DFT results

| Formula | Space group | System | Theory | Remark | Result | expt. |
|---|---|---|---|---|---|---|
| V3In | P4/mmm | - | hybrid DFT (HSE06) | - | theoretical band gap 0.00 eV | V3In (phase not stated): band gap = 0 eV (a metal, no gap) |
| K4CuMg3F12 | Im-3m | - | r²SCAN shifted to the HSE06 gap | - | zero-frequency electronic refractive index 1.40; high-frequency dielectric constant ε∞ 1.96; refractive index at 589 nm 1.40; Abbe's number 140; energy at which direct absorption first reaches 1 per micrometre 7.39 eV; theoretical absorption edge offset above Eg 2.91 eV | - |
| BiCuSnS4 | Imma | electrons | HSE06 + SOC | - | (PF/τ)_max (300 K, abs(S) ≥ 100 μV/K) 2.1 ×10¹⁰ W/(m K² s); (PF/τ)_max (600 K, abs(S) ≥ 100 μV/K) 9.9 ×10¹⁰ W/(m K² s) | - |
| VCoB2 | #62 | - | DFT (r2SCAN) | - | average volume of vanadium atoms by Bader partitioning 8.5 Å3; average volume of cobalt atoms by Bader partitioning 9.9 Å3; average volume of boron atoms by Bader partitioning 7.8 Å3 | - |
| Ni5GaAl2 | #139 | - | DFT (r2SCAN) | - | interband imaginary permittivity ε″ at 0.5 eV 66; interband imaginary permittivity ε″ at 0.75 eV 36; interband imaginary permittivity ε″ at 1 eV 25; interband imaginary permittivity ε″ at 1.25 eV 16; interband imaginary permittivity ε″ at 1.5 eV 16; interband imaginary permittivity ε″ at 2 eV 15 | - |
| Lu2Cu2O5 | #33 | (110)-oriented surface, outermost layer CuO, subsurface a half layer of Lu, O and Lu | DFT (r2SCAN) | - | displacement of surface copper atoms away from the middle of the slab -0.46 Å; displacement of surface oxygen atoms away from the middle of the slab -0.17 Å | - |
| cobalt(III) fluoride | #15 | - | r²SCAN+U | has imaginary modes | most negative phonon frequency -44 cm⁻¹; phonon cutoff frequency 661 cm⁻¹; highest longitudinal-optic mode frequency at the Brillouin zone centre 661 cm⁻¹ | - |
| Cs2LiRhBr6 | P-3m1 | - | hybrid DFT (HSE06) | - | theoretical band gap 2.90 eV | - |
| MgNi2O3 | Cmmm | - | SCAN+rVV10 | doubtful: it includes the strain energy of another functional's geometry | ΔHf -1.50 eV atom⁻¹ | - |
| 2H-tungsten disulphide | - | pair made of O replacing S and Cl replacing S | DFT (r2SCAN) | - | minimum energy found with respect to the nearest pair for charge +1 and defect–defect distance 4.44 Å 0.14 eV; minimum energy found with respect to the nearest pair for charge +1 and defect–defect distance 4.74 Å 0.06 eV | - |
| LaCu6In6 | #71 | - | DFT (r2SCAN) | - | ρλ figure of merit along the worst transport axis 21.2 ×10⁻¹⁶ Ω m² | - |
| Tl2MnNiF7 | #74 | - | DFT (r2SCAN) | - | largest on-site spin moment 3.740 μB | - |
| C10H18O6 | #14 | - | r²SCAN+rVV10 | - | H–O nearest-neighbor distance 0.98 Å; C–H nearest-neighbor distance 1.09 Å; C–O nearest-neighbor distance 1.43 Å | - |
| Y4Sb2PS | #10 | - | r²SCAN+rVV10 | - | K0 79 GPa | - |
| AgVP2O7 | #14 | (10-1)-oriented surface, outermost layer O (out of PO), subsurface O, P (out of PO), O, O, P, 3 O, AgV, AgV, 3 O, P, O, O and PO, from the bulk band edges | r²SCAN+U | - | surface ionization potential (IP) 6.81 eV | - |
| CaAl2GeO6 | #15 | - | hybrid DFT (HSE06) | - | theoretical band gap 5.24 eV | - |
| Sn3SiO8 | #143 | - | rigid-ion Morse (force field) | - | cell volume per atom 24.6 A^3/atom | - |
| SnMoO4 | P213 | - | derived from HSE06, and from the study of self-trapping (r²SCAN, with the carrier's self-interaction removed), with any spin-orbit correction | - | theoretical bandgap with any SOC correction, minus the depth of the electron polaron level 2.03 eV | - |
| LaIrCuGe2 | #119 | - | DFT (r2SCAN) | - | N(EF) including spin-orbit coupling 0.49 per eV per atom | - |
| Eu2GeS4 | P21/m | - | DFT (r2SCAN) | - | ΔHf -1.59 eV atom⁻¹ | - |
| BiSbO3 | P4/nmm | - | r²SCAN+D4 | - | magnetic moment per atom 0.00 μ_B/atom | - |
| MnHf3Se6 | #148 | - | DFT (r2SCAN) | - | ΔHf -1.39 eV atom⁻¹ | - |
| MnPtZn4 | Cmmm | - | DFT (r2SCAN) | - | partial DOS of Mn 3d states at EF per eV and Mn atom 0.32; partial DOS of Pt 5d states at EF per eV and Pt atom 0.18; partial DOS of Zn 3d states at EF per eV and Zn atom 0.008 | - |
| Mg3B5C | #189 | - | DFT (r2SCAN) | - | relative spread of the superconducting gap over the Fermi surface (r2SCAN, with any SOC correction) 282 %; clean-limit λL (r2SCAN, SOC-corrected where applicable) 42 nm; clean-limit coherence length (r2SCAN, with any SOC correction) 581 nm; electron–phonon coupling constant times mean square phonon energy (r2SCAN, including any spin–orbit correction) 2376 meV²; α²F-weighted log-average phonon energy from r2SCAN, including any correction for SOC 67.7 meV | - |
| In2SnBi2 | #12 | - | DFT-PBEsol | - | a-axis length 9.441 Å; b 5.536 Å; c-axis length 11.43 Å; angle β between the conventional lattice vectors a and c 108.9 ° | - |
| Y4Rh7Bi6 | #229 | - | DFT (r2SCAN) | - | Rh–Bi nearest-neighbor distance 2.78 Å; Y–Rh nearest-neighbor distance 3.16 Å | - |
| BaSrPb2Zn2N4 | #38 | - | revTPSS | - | harmonic average of the effective mass of holes over crystal directions 0.264 m0 | - |
| ScVFe | #74 | - | DFT (r2SCAN) | - | elastic stiffness constant C44 59.1 GPa; elastic stiffness constant C55 55.8 GPa; elastic stiffness constant C66 42.8 GPa | - |
| gadolinium tantalate | #13 | for T = 300 K | DFT (r2SCAN) | - | lattice thermal conductivity 7.0 W/m·K; lattice thermal conductivity without isotope scattering 7.1 W/m·K; κL at 100 nm grain size 4.7 W/m·K; lattice thermal diffusivity 2.8 mm²/s; constant-volume heat capacity 2.52 MJ/(m³ K); anharmonic linewidth/frequency (heat-capacity-weighted, %) 1.8 | - |
| sulvanite-type copper tantalum telluride | - | Dy replacing Cu | hybrid DFT (HSE06) | 4f levels left out | ε(+2/+1) − Ev 0.42 eV; Ec − ε(+2/+1) 1.30 eV; ε(+1/0) − Ev 1.17 eV; Ec − ε(+1/0) 0.55 eV; ε(0/−1) − Ev 1.56 eV; Ec − ε(0/−1) 0.16 eV | - |
| tetragonal TiSb2(110) on a hexagonal AlN(11-20) substrate | - | - | r²SCAN+rVV10 | - | shortest interatomic distance across the interface 1.98 Å; interfacial dipole energy 0.780 eV | - |
| Na2ZnGe | #63 | - | r²SCAN+rVV10 | - | magnetic moment per atom 0.00 μ_B/atom | - |